| Crystal | Symmetry | System | Method | Result |
|---|---|---|---|---|
| V4AlGeC2 | P-6m2 | - | DFT-r2SCAN | energy above hull 4 meV/atom; cohesive energy 5.73 eV/atom; states at Fermi level 0.42 per eV per atom; unenhanced Sommerfeld coefficient 7.92 mJ/(mol K²); density 5.77 g/cm³ |
| Na₃La₂PaSe₆ | C2/m, monoclinic | - | r2SCAN+rVV10 | energy above hull 29 meV/atom; cohesive energy 4.73 eV/atom; states at Fermi level 0.47 per eV per atom; unenhanced Sommerfeld coefficient 13.2 mJ/(mol K²); density 5.33 g/cm³; formation energy with spin-orbit coupling -1.818 eV/atom |
| Sr₂Pd₃P₃ | Immm, orthorhombic | - | DFT-r2SCAN | energy above hull 0.0 meV/atom; cohesive energy 4.26 eV/atom; states at Fermi level 0.26 per eV per atom; unenhanced Sommerfeld coefficient 4.88 mJ/(mol K²); density 6.37 g/cm³ |
| Ti₅Ta₅P₆ | Amm2, orthorhombic | - | DFT-r2SCAN | energy above hull 81 meV/atom; cohesive energy 6.20 eV/atom; states at Fermi level 0.58 per eV per atom; unenhanced Sommerfeld coefficient 21.9 mJ/(mol K²); density 9.50 g/cm³; formation energy with spin-orbit coupling -0.986 eV/atom |
| Ba₂Zn₅In₃ | P4̄m2, tetragonal | - | DFT-r2SCAN | energy above hull 99 meV/atom; cohesive energy 2.18 eV/atom; states at Fermi level 0.47 per eV per atom; unenhanced Sommerfeld coefficient 11.0 mJ/(mol K²); density 6.35 g/cm³ |
| PdBiSb | P2₁/m, monoclinic | - | r2SCAN+rVV10 | energy above hull 47 meV/atom; cohesive energy 3.50 eV/atom; states at Fermi level 0.44 per eV per atom; unenhanced Sommerfeld coefficient 3.09 mJ/(mol K²); density 9.70 g/cm³; formation energy with spin-orbit coupling -0.225 eV/atom |
| Hf₂Pt₂Co₂ZnGa | P4̄m2, tetragonal | pressurized to 4.5 GPa | PBEsol+DMFT | electronic heat capacity coefficient γ 44.984 mJ/(mol K²) |
| Hf₂VS₆ | R3̄, rhombohedral | pressurized to 2 GPa | PBEsol+DMFT | electronic heat capacity coefficient γ 38.799 mJ/(mol K²) |
| β-potassium ditelluride (K2Te2) | P6₃/mmc, hexagonal | - | r2SCAN+rVV10 | isochoric heat capacity (50 K) 59.2 J/(mol K); isochoric heat capacity (100 K) 84.8 J/(mol K); isochoric heat capacity (200 K) 95.6 J/(mol K); isochoric heat capacity (298 K) 98.0 J/(mol K); isochoric heat capacity (600 K) 99.2 J/(mol K); isochoric heat capacity (1000 K) 99.6 J/(mol K) |
| La3Cu | Pnma | - | DFT-r2SCAN | energy above hull 21 meV/atom; cohesive energy 3.99 eV/atom; states at Fermi level 0.89 per eV per atom; unenhanced Sommerfeld coefficient 8.40 mJ/(mol K²); density 6.24 g/cm³ |
| YPt₃Cu₂ | P6/mmm, hexagonal | - | DFT-r2SCAN | energy above hull 54 meV/atom; cohesive energy 5.48 eV/atom; states at Fermi level 0.49 per eV per atom; unenhanced Sommerfeld coefficient 6.90 mJ/(mol K²); density 13.26 g/cm³; formation energy with spin-orbit coupling -0.645 eV/atom |
| Ca₂RhIrGe₂ | Ibam, orthorhombic | - | DFT-r2SCAN | energy above hull 31 meV/atom; cohesive energy 4.86 eV/atom; states at Fermi level 0.47 per eV per atom; unenhanced Sommerfeld coefficient 6.60 mJ/(mol K²); density 7.13 g/cm³; formation energy with spin-orbit coupling -0.770 eV/atom |